Calculated properties

Formula & Symmetry & Theory & Wire-grid extinction ratio at 365 nm [dB] & Wire-grid transmittance at 365 nm [%] \\
\hline
FeTeSe & Pmn2$_{1}$ & Meep, on r2SCAN+rVV10 with the gap of HSE06 & 45.9 & 61 \\
LaZnSbO & P4/nmm & Meep, on r2SCAN with the gap of HSE06 & 42.1 & 51 \\